{"formula": "orthorhombic intermetallic Y3Zr2Zn3", "sg": "Immm", "xc": "r2SCAN meta-GGA", "abs. cross section per particle volume (small sphere in water, 400–700 nm) [μm²/μm³]": 15, "abs. cross section per particle volume (small sphere in water, 700–1350 nm) [μm²/μm³]": 6.2}
{"formula": "monoclinic intermetallic Y5ZrBi6", "sg": "C2/m", "xc": "r2SCAN+rVV10", "abs. cross section per particle volume (small sphere in water, 400–700 nm) [μm²/μm³]": 12, "abs. cross section per particle volume (small sphere in water, 700–1350 nm) [μm²/μm³]": 4.6}
{"formula": "cubic intermetallic Co2TaGa", "sg": "Fm-3m", "xc": "r2SCAN meta-GGA", "abs. cross section per particle volume (small sphere in water, 400–700 nm) [μm²/μm³]": 5.2, "abs. cross section per particle volume (small sphere in water, 700–1350 nm) [μm²/μm³]": 3.0}
{"formula": "trigonal intermetallic Sc2Pd4In3", "sg": "P-3m1", "xc": "r2SCAN meta-GGA", "abs. cross section per particle volume (small sphere in water, 400–700 nm) [μm²/μm³]": 18, "abs. cross section per particle volume (small sphere in water, 700–1350 nm) [μm²/μm³]": 6.4}
{"formula": "orthorhombic intermetallic W2Ir5Pt", "sg": "Amm2", "xc": "r2SCAN meta-GGA", "abs. cross section per particle volume (small sphere in water, 400–700 nm) [μm²/μm³]": 6.5, "abs. cross section per particle volume (small sphere in water, 700–1350 nm) [μm²/μm³]": 3.7}
{"formula": "CaMgAgGe2", "sg": "I-4m2", "xc": "r2SCAN meta-GGA", "abs. cross section per particle volume (small sphere in water, 400–700 nm) [μm²/μm³]": 13, "abs. cross section per particle volume (small sphere in water, 700–1350 nm) [μm²/μm³]": 10}
{"formula": "orthorhombic lanthanum rhodium germanide (La2Rh5Ge4)", "sg": "Fmmm", "xc": "r2SCAN meta-GGA", "abs. cross section per particle volume (small sphere in water, 400–700 nm) [μm²/μm³]": 18, "abs. cross section per particle volume (small sphere in water, 700–1350 nm) [μm²/μm³]": 5.9}
{"formula": "Y3Zn9In2", "sg": "Immm", "xc": "r2SCAN meta-GGA", "abs. cross section per particle volume (small sphere in water, 400–700 nm) [μm²/μm³]": 16, "abs. cross section per particle volume (small sphere in water, 700–1350 nm) [μm²/μm³]": 4.6}